First-principles data

Formula	Symmetry	Case	Functional	Remark	Result
MgNiIn3	P21/m	-	r2SCAN meta-GGA	-	Mg-site Vzz 1.62 ×10²¹ V/m²; asymmetry parameter of the electric field gradient at Mg 0.03; size of the Mg NMR quadrupolar coupling CQ 7.80 MHz; position of the highest-frequency peak in the magnesium NQR spectrum 2.34 MHz; Ni-site Vzz -0.90 ×10²¹ V/m²; asymmetry parameter of the electric field gradient at Ni 0.44
monoclinic NiCu5	C2/m, no. 12	-	r2SCAN meta-GGA	-	Ni 3d orbital occupancy per atom 9.0; nickel 3d band centre (filled states only, Fermi level at zero) -1.40 eV; Cu 3d orbital occupancy per atom 9.8; copper 3d band centre (filled states only, Fermi level at zero) -3.03 eV
chalcopyrite cadmium germanium arsenide	-	-	DFT-LDA	-	cell volume per atom 24.2 A^3/atom
tetragonal Cu2MgSnTe4	I-4, no. 82	-	HSE06+SOC	-	intrinsic Seebeck coefficient at 300 K with DOS scattering -456 μV K⁻¹; intrinsic Seebeck coefficient at 600 K with DOS scattering -269 μV K⁻¹; intrinsic Seebeck coefficient at 900 K with DOS scattering -169 μV K⁻¹
CaCd2	P63/mmc	-	r2SCAN meta-GGA	-	hyperbolic bandwidth 0.00 eV; average imaginary part of the interband relative permittivity (800–2500 nm) 40
monoclinic HgCd2Se3	Cc, no. 9	Li_Cd, Wyckoff site 4a, x = 0.0, y = 0.25, z = 0.5	HSE06 hybrid DFT	further charges may be stable	(1+/1−) thermodynamic transition level above the valence band edge 0.10 eV; (1+/1−) thermodynamic transition level below the conduction band edge 0.84 eV
monoclinic Li3MnTaO6	C2, no. 5	-	r²SCAN+U	-	theoretical electronic band gap 2.60 eV
orthorhombic BeCdSe2	Pna21, no. 33	-	r²SCAN+D3(BJ)	-	mean electronic dielectric constant ε∞ 6.078; n∞ (orientational average) 2.465
Sc6S2OSe6	Imm2	-	SevenNet-0 (machine-learned potential)	-	frequency of the lowest Γ-point optical mode (negative values denote imaginary frequencies) 51.15 cm^-1
monoclinic Ca3SiO4Cl2	P21/c, no. 14	-	r2SCAN meta-GGA	-	Si 3p orbital occupancy per atom 0.9; Si 3p-band center vs. VBM (occupied states) -3.31 eV; O 2p orbital occupancy per atom 5.3; O 2p-band center vs. VBM (occupied states) -1.75 eV; Cl 3p orbital occupancy per atom 5.8; Cl 3p-band center vs. VBM (occupied states) -1.98 eV
tetragonal BaCuFeAmO5	P4mm, no. 99	-	r²SCAN+U shifted to the HSE06 gap	-	theoretical excess of the optical onset over the energy gap 0.20 eV; direct absorption onset at α = 10 μm⁻¹ 2.24 eV; optical absorption coefficient for vertical transitions at a wavelength of 589 nm 3.8 per μm; ideal solar cell efficiency for a 0.5 μm thick absorber with direct absorption only 18.6 %
trigonal FrNaHgF6	P312, no. 149	-	r2SCAN meta-GGA	-	F-site Vzz 20.3 ×10²¹ V/m²; asymmetry parameter of the electric field gradient at F 0.06
triclinic Ag(C6H6N4)(PF6)	P-1, no. 2	-	r²SCAN+rVV10	-	average QTAIM charge of Ag 0.63 e; average QTAIM charge of C 0.34 e; average QTAIM charge of P 4.00 e; average QTAIM charge of N -0.81 e; average QTAIM charge of H 0.26 e; average QTAIM charge of F -0.83 e
Ru4CuPt3Al8	I4/mmm	-	r²SCAN-L	-	mean density of states in a window of roughly ±0.4 eV centred on EF 0.277 states/eV per atom
monoclinic difluorochloronium tetrafluoroborate	P21/c, no. 14	-	r²SCAN+rVV10	-	B 2p orbital occupancy per atom 0.8; B 2p-band center vs. VBM (occupied states) -4.42 eV; Cl 3p orbital occupancy per atom 3.4; Cl 3p-band center vs. VBM (occupied states) -4.51 eV; F 2p orbital occupancy per atom 5.4; F 2p-band center vs. VBM (occupied states) -2.85 eV
rhombohedral CdGa4Sb4Se	R3m, no. 160	-	HSE06+SOC	-	electrical conductivity per relaxation time σ/τ of the undoped material at 300 K 6e-06 ×10¹⁸ per Ω m s; electrical conductivity per relaxation time σ/τ of the undoped material at 600 K 0.0053 ×10¹⁸ per Ω m s; electrical conductivity per relaxation time σ/τ of the undoped material at 900 K 0.066 ×10¹⁸ per Ω m s
film of cubic NiSi2(111) on orthorhombic Ca3AsN(100), fit 4	-	-	r²SCAN+rVV10	this method failed a lab check: work of separation	ideal work of separation (W_sep) 1.25 J/m^2
tetragonal Sr4BiNTe	I4mm, no. 107	n-type carriers	r²SCAN+SOC	The undoped crystal's own electrons and holes change the coefficient by 10 μV/K or more up to 10¹⁸ per cm³ at 900 K, and the second set's often at heavier doping and lower temperature too. Those values hang on the gap, and on giving electrons and holes the same relaxation time. r2SCAN usually makes a gap too narrow. HSE06 gives these bands a gap of 0.94 eV	maximum power factor divided by relaxation time at 300 K 2.8 ×10¹⁰ W/(m K² s); maximum power factor divided by relaxation time at 600 K 7.6 ×10¹⁰ W/(m K² s); maximum power factor divided by relaxation time at 900 K 14 ×10¹⁰ W/(m K² s)
tetragonal MgSc3Ni2	P4/mmm, no. 123	-	PET-OMat-S (machine-learned potential)	-	K0 71 GPa
Ca3AgO	Pm-3m	-	r2SCAN meta-GGA	-	elastic stiffness constant C11 79.6 GPa; elastic stiffness constant C12 39.1 GPa; elastic stiffness constant C44 35.8 GPa
tetragonal Au2In2BiSb	P-4m2, no. 115	-	HSE06 hybrid DFT	-	theoretical electronic band gap 0.00 eV
amorphous Hf0.66Si0.21Al0.13O1.935	-	-	r2SCAN meta-GGA	a learned potential made the glass	static dielectric constant 13.097
rhombohedral CaNiCuSi	R3m, no. 160	-	r2SCAN meta-GGA	-	cell volume per atom 17.3 A^3/atom
Li3MgUO4N	Cm	-	r2SCAN meta-GGA	-	K0 107 GPa